| formula | space group | theory | principal EFG component Vzz at the Ag site [×10²¹ V/m²] | ηQ(Ag) | principal EFG component Vzz at the Ba site [×10²¹ V/m²] | ηQ(Ba) | absolute value of eQV_zz/h at the barium nucleus [MHz] | max. NQR freq. (Ba) [MHz] |
|---|---|---|---|---|---|---|---|---|
| barium silver telluride (BaAg2Te2) | P-3m1, no. 164 | r2SCAN+rVV10 | 1.42 | 0.00 | -0.57 | 0.00 | 3.26 | 1.63 |